Calculated properties

* tetragonal W5Si10Bi8 (P4/mmm, No. 123): a learned potential, on a structure that the potential relaxed and DFT didn't MLIP-relaxed volume (no DFT relaxation) 20.38 A^3/atom, MLFF formation energy E_form of the MLFF-optimised structure without DFT re-optimisation -0.080 eV/atom, energy relative to competing phases from a machine-learning potential, on a geometry optimized with the potential but not with DFT 113 meV/atom
* Ba2Rh2Si (C2/c): r2SCAN bulk modulus 45 GPa
* CsBaPO4 (P21/m): r2SCAN electron band mass 0.50 mₑ
* tetragonal CuZrSiP (P4/nmm, No. 129): r2SCAN average phonon frequency of the Zr atoms 187 cm^-1, average phonon frequency of the Cu atoms 153 cm^-1, average phonon frequency of the Si atoms 293 cm^-1, average phonon frequency of the P atoms 294 cm^-1
* trigonal Sn2AuNi2 (P3m1, No. 156), under 3 GPa: WC density of electronic states g(E) within roughly 0.2 eV on either side of the Fermi level 0.400 states/eV per atom
* tetragonal WAg4O5 (I4, No. 79): HSE06 magnetic moment per atom 0.00 μ_B/atom
* Zr3SnC2 (P63/mmc): r2SCAN CIE L* 76, a* (CIELAB colour) 0.00, CIELAB b* (+ yellow, − blue) 4, colour coordinate C* (CIELAB) 4
* monoclinic C10H14N4S2 (P21/c, No. 14): r2SCAN+rVV10 enthalpy of formation -0.07 eV/atom